Simulation summary

crystal, symmetry, case, method, remark, result
orthorhombic La₅PtGe₂, Pbam, -, r2SCAN meta-GGA, -, ΔE_hull 12 meV/atom; cohesive energy of the solid 5.04 eV per atom; DOS at the Fermi level 0.62 per eV per atom; bare Sommerfeld coefficient 11.68 mJ/(mol K²); density 7.22 g/cm³; ΔEf with SOC -0.904 eV per atom
orthorhombic CaFeIrGe₂, F222, I4̄m2-ordered, PBEsol+DMFT, -, γel 26.205 mJ/(mol K²)
tetragonal MgTiCu₄Zn₂, P4/mmm, -, r2SCAN meta-GGA, -, ΔE_hull 55 meV/atom; cohesive energy of the solid 3.24 eV per atom; DOS at the Fermi level 0.42 per eV per atom; bare Sommerfeld coefficient 7.84 mJ/(mol K²); density 7.10 g/cm³
rhombohedral CeLu₃Ru₃, R3m, -, r2SCAN meta-GGA, -, ΔE_hull 0.0 meV/atom; cohesive energy of the solid 5.62 eV per atom; DOS at the Fermi level 0.45 per eV per atom; bare Sommerfeld coefficient 7.49 mJ/(mol K²); density 11.1 g/cm³
tetragonal TiNb₂Ga, P4/mmm, -, r2SCAN meta-GGA, -, ΔE_hull 70 meV/atom; cohesive energy of the solid 5.38 eV per atom; DOS at the Fermi level 0.99 per eV per atom; bare Sommerfeld coefficient 9.32 mJ/(mol K²); density 7.51 g/cm³
ZrTiCu, -, "(110) slab, ca. 9 Å thick", PBEsol+DMFT, -, γel 14.883 mJ/(mol K²)
CaPd4Ag8, I4/mmm, -, r2SCAN meta-GGA, -, ΔE_hull 48 meV/atom; cohesive energy of the solid 3.35 eV per atom; DOS at the Fermi level 0.27 per eV per atom; bare Sommerfeld coefficient 8.2 mJ/(mol K²); density 9.41 g/cm³
hexagonal SmAuIn, P6̄2m, -, r2SCAN meta-GGA, 4f levels left out, ΔE_hull 0.0 meV/atom; DOS at the Fermi level 0.41 per eV per atom; bare Sommerfeld coefficient 2.88 mJ/(mol K²); density 10.83 g/cm³; ΔEf with SOC -0.873 eV per atom
trigonal Rb₃Ag₂CaBr₉, P3̄m1, -, r2SCAN+rVV10, -, ΔE_hull 55 meV/atom; cohesive energy of the solid 3.01 eV per atom; DOS at the Fermi level 0.26 per eV per atom; bare Sommerfeld coefficient 9.3 mJ/(mol K²); density 4.25 g/cm³
rhombohedral ZnMnTi₂O₆, R3, -, r2SCAN+U, -, phonon entropy Sph(50 K) 8 J/(mol K); phonon entropy Sph(100 K) 38 J/(mol K); phonon entropy Sph(200 K) 113 J/(mol K); phonon entropy Sph(298 K) 182 J/(mol K); phonon entropy Sph(600 K) 332 J/(mol K); phonon entropy Sph(1000 K) 453 J/(mol K)
orthorhombic Sc₆Rh₅Ag, Immm, -, r2SCAN meta-GGA, -, ΔE_hull 26 meV/atom; cohesive energy of the solid 5.43 eV per atom; DOS at the Fermi level 0.50 per eV per atom; bare Sommerfeld coefficient 14.0 mJ/(mol K²); density 7.24 g/cm³
hexagonal Sr₃Ca₂Sb₃, P6₃/mcm, -, r2SCAN+rVV10, -, ΔE_hull 15 meV/atom; cohesive energy of the solid 3.53 eV per atom; DOS at the Fermi level 0.016 per eV per atom; bare Sommerfeld coefficient 0.32 mJ/(mol K²); density 4.37 g/cm³; ΔEf with SOC -1.197 eV per atom
triclinic AuGaSn, P1̄, -, r2SCAN meta-GGA, -, ΔE_hull 66 meV/atom; cohesive energy of the solid 3.27 eV per atom; DOS at the Fermi level 0.31 per eV per atom; bare Sommerfeld coefficient 2.19 mJ/(mol K²); density 9.84 g/cm³; ΔEf with SOC -0.111 eV per atom
trigonal CdZnSe₂, P3m1, -, r2SCAN+rVV10, -, phonon entropy Sph(50 K) 27.2 J/(mol K); phonon entropy Sph(100 K) 65.2 J/(mol K); phonon entropy Sph(200 K) 122.4 J/(mol K); phonon entropy Sph(298 K) 159.6 J/(mol K); phonon entropy Sph(600 K) 227.6 J/(mol K); phonon entropy Sph(1000 K) 278.4 J/(mol K)
K4Ce3InS8, R-3m, -, r2SCAN+rVV10, -, ΔE_hull 39 meV/atom; cohesive energy of the solid 4.61 eV per atom; DOS at the Fermi level 0.31 per eV per atom; bare Sommerfeld coefficient 11.7 mJ/(mol K²); density 3.65 g/cm³
TiAuIn, F-43m, -, DFT (PBEsol), -, lowest optical-branch frequency at the BZ center (negative for an imaginary mode) 168.0 1/cm; direction-averaged CLTE at 300 K 8.982 10⁻⁶/K; average Grüneisen parameter at 300 K 1.662; molar heat capacity at constant pressure and 300 K 72.09 J/(mol K); third-law entropy at 298.15 K 107.37 J/(mol K)
ScAgGa2, Pnma, -, r2SCAN meta-GGA, -, ΔE_hull 5 meV/atom; cohesive energy of the solid 3.61 eV per atom; DOS at the Fermi level 0.13 per eV per atom; bare Sommerfeld coefficient 1.20 mJ/(mol K²); density 6.94 g/cm³
NiAl3 with Sn on 10 of 24 Al sites, -, -, r2SCAN meta-GGA, it fails the test of stability, (V_compound − V_elements)/V_elements -7.19 %; enthalpy of formation -0.184 eV/atom; energy relative to competing phases 0.22 eV/atom
monoclinic InAlSnF₆, Cm, -, r2SCAN+rVV10, -, constant-volume heat capacity at 50 K 58.5 J/(mol K); constant-volume heat capacity at 100 K 105.3 J/(mol K); constant-volume heat capacity at 200 K 163.8 J/(mol K); constant-volume heat capacity at 298 K 190.8 J/(mol K); constant-volume heat capacity at 600 K 214.2 J/(mol K); constant-volume heat capacity at 1000 K 220.5 J/(mol K)
non-crystalline HfYOx (Hf:Y = 94:6), -, -, r2SCAN+rVV10, a learned potential made the glass, vibrational entropy at 300 K 2.47 k_B per atom; zero-point vibrational energy (ZPVE) 67.1 meV/atom
orthorhombic Ti₂NbIr, Ama2, -, r2SCAN meta-GGA, -, ΔE_hull 0.0 meV/atom; cohesive energy of the solid 6.33 eV per atom; DOS at the Fermi level 0.77 per eV per atom; bare Sommerfeld coefficient 7.28 mJ/(mol K²); density 9.84 g/cm³; ΔEf with SOC -0.606 eV per atom
tetragonal Ca₂Rh₄GeP₃, P4̄m2, -, r2SCAN meta-GGA, -, ΔE_hull 83 meV/atom; cohesive energy of the solid 4.96 eV per atom; DOS at the Fermi level 0.37 per eV per atom; bare Sommerfeld coefficient 8.7 mJ/(mol K²); density 6.68 g/cm³
tetragonal CuTa₄W₅, P4/mmm, -, PBEsol+DMFT, -, γel 13.03 mJ/(mol K²)
orthorhombic BaPt₅In₂, Pnnm, -, "PET-MAD, harmonic, at constant volume, on a structure that the potential relaxed and DFT didn't", -, MLIP harmonic CV(298 K) 195.2 J/(mol K)
CoGaTeO6, P42nm, -, r2SCAN+U, -, constant-volume heat capacity at 50 K 10.8 J/(mol K); constant-volume heat capacity at 100 K 47.7 J/(mol K); constant-volume heat capacity at 200 K 114.3 J/(mol K); constant-volume heat capacity at 298 K 155.7 J/(mol K); constant-volume heat capacity at 600 K 201.6 J/(mol K); constant-volume heat capacity at 1000 K 216.0 J/(mol K)
orthorhombic BaInSn₆, Amm2, -, r2SCAN meta-GGA, -, ΔE_hull 118 meV/atom; cohesive energy of the solid 3.16 eV per atom; DOS at the Fermi level 0.44 per eV per atom; bare Sommerfeld coefficient 8.24 mJ/(mol K²); density 6.58 g/cm³; ΔEf with SOC -0.158 eV per atom
tetragonal Ti₃Ge, I4̄, -, r2SCAN+DMFT at 600 K with a fixed double counting, -, magnetic-ion PDOS normalized to the total DOS at the poorer DMFT gap edge (0 when the gap is absent or determined by a wide band) 0.00 %; electronic heat capacity coefficient by DMFT 10.96 mJ/(mol K²)
monoclinic Ta₂Nb₉, C2/m, -, r2SCAN meta-GGA, -, ΔE_hull 2 meV/atom; cohesive energy of the solid 6.71 eV per atom; DOS at the Fermi level 1.39 per eV per atom; bare Sommerfeld coefficient 36.1 mJ/(mol K²); density 10.03 g/cm³; ΔEf with SOC -0.003 eV per atom
orthorhombic Mo₁₂AlGe₃, Pmmm, -, r2SCAN meta-GGA, -, ΔE_hull 0.0 meV/atom; cohesive energy of the solid 5.36 eV per atom; DOS at the Fermi level 0.48 per eV per atom; bare Sommerfeld coefficient 18.1 mJ/(mol K²); density 9.63 g/cm³
Tl3Cu2Br2Cl5, I4/mmm, -, r2SCAN+U+rVV10, -, ΔE_hull 26 meV/atom; DOS at the Fermi level 0.16 per eV per atom; bare Sommerfeld coefficient 4.4 mJ/(mol K²); density 5.99 g/cm³; ΔEf with SOC -0.826 eV per atom
tetragonal TaSiP, P4/nmm, -, r2SCAN meta-GGA, -, ΔE_hull 28 meV/atom; cohesive energy of the solid 5.99 eV per atom; DOS at the Fermi level 0.23 per eV per atom; bare Sommerfeld coefficient 1.62 mJ/(mol K²); density 8.81 g/cm³; ΔEf with SOC -0.653 eV per atom
tetragonal LiNdTiO₄, P4/nmm, -, r2SCAN meta-GGA, -, constant-volume heat capacity at 50 K 16.8 J/(mol K); constant-volume heat capacity at 100 K 50.4 J/(mol K); constant-volume heat capacity at 200 K 105.0 J/(mol K); constant-volume heat capacity at 298 K 133.7 J/(mol K); constant-volume heat capacity at 600 K 161.7 J/(mol K); constant-volume heat capacity at 1000 K 169.4 J/(mol K)